KNa₂AsS₄ (I4̄2m, no. 121) was studied in r²SCANh, where its volume of the conventional unit cell (Z = 2) equals 414.4 Å³.
Ba₃Cu₂O₄F₂ (I4/mmm, no. 139) was studied in r²SCAN+U, where its volume of the unit cell equals 345.0 Å³ and its number of formula units Z equals 2.
KSnS₃ (P1̄, no. 2) was studied in DFT (r2SCAN), where its volume of the conventional unit cell (10 atoms) equals 279.6 Å³.
Within PET-MAD-S 1.6 (machine-learned potential), MgCd2SnO4 (Imm2) is found to have a unit-cell volume of 264.2 Å³, a number of formula units Z of 2 and a volume per atom of 16.51 Å³.
Within revTPSS, Ca₅YPbCBiO (Pmmm, no. 47) is found to have a volume of the conventional unit cell of 236.4 Å³ and a number of atoms in the cell of 10.
Within hybrid DFT (HSE06), CaPtAu2 (P4/mmm) is found to have a cell volume of 73.38 Å³ and a number of formula units Z of 1.
Lu₂AsO₂ (I4/mmm, no. 139) was studied in DFT (r2SCAN), where its unit cell volume equals 171.4 Å³ and its number of formula units Z equals 2.
ordered Cs₂.₅K₀.₅Sb (P6̄m2, no. 187) was studied in DFT (r2SCAN), where its unit-cell volume equals 430.5 Å³ and its number of atoms in the cell equals 8.
Within DFT (r2SCAN), Li₂LuIr (F4̄3m, no. 216) is found to have a unit cell volume (16 atoms) of 270.4 Å³.
Within DFT (PBE), IrPtAgAl (P4mm, no. 99) is found to have a unit cell volume (Z = 1) of 61.89 Å³.
Within DFT (r2SCAN), CsBrF₆ (caesium hexafluorobromate) (R3̄m, no. 166) is found to have a unit cell volume (hexagonal axes, 24 atoms) of 450.8 Å³.
Within DFT (r2SCAN), W₃ReC₄ (P6̄m2, no. 187) is found to have a cell volume V of 82.24 Å³, a number of atoms in the cell of 8 and a volume per atom of 10.28 Å³.
Ti₂Fe₃Al (P4/mmm, no. 123) was studied in DFT (r2SCAN), where its unit cell volume equals 73.62 Å³, its number of formula units Z equals 1 and its volume per atom equals 12.27 Å³.
Within DFT (r2SCAN), ScRhH (P4/mmm, no. 123) is found to have a cell volume (Z = 1) of 36.06 Å³ and a volume per atom of 12.02 Å³.
Ni₃Zn₃Sn₂ (Pmm2, no. 25) was studied in vdW-DF-cx, where its volume of the conventional unit cell equals 116.7 Å³ and its number of formula units Z equals 1.
Within DFT (r2SCAN), Zn₂SeTe (R3̄m, no. 166) is found to have a unit cell volume (hexagonal axes) of 506.2 Å³, a number of formula units Z of 6 and a volume per atom of 21.09 Å³.
Within RPBE, MgCuZn₂O₄ (Pm, no. 6) is found to have a unit cell volume of 101.6 Å³ and a number of atoms in the cell of 8.
In₄N₂PAs (Amm2, no. 38) was studied in PET-MAD-S 1.6 (machine-learned potential), where its unit cell volume (Z = 4) equals 663.3 Å³.
Ca2GaGeN (P21/m) was studied in r²SCAN+rVV10, where its cell volume (Z = 2) equals 199.3 Å³.
Within rev-vdW-DF2, MgTaSb (P4/nmm, no. 129) is found to have a cell volume V of 127.0 Å³ and a number of formula units Z of 2.
SrFe₂ZrO₆ (P4/mmm, no. 123) was studied in MACE-MPA-0 (machine-learned potential), where its unit cell volume equals 116.1 Å³ and its number of formula units Z equals 1.
Gd₂C (digadolinium carbide) (R3̄m, no. 166) was studied in MACE-MPA-0 (machine-learned potential), where its unit cell volume (hexagonal axes, 9 atoms) equals 213.3 Å³.
Na₂ZnGe₂S₆ (Cc, no. 9) was studied in SCAN, where its cell volume equals 1013 Å³, its number of atoms in the cell equals 44 and its volume per atom equals 23.03 Å³.
Within PET-OMat-S (machine-learned potential), TiWRu₃Co₃ (P4̄m2, no. 115) is found to have a conventional cell volume (Z = 1) of 104.0 Å³.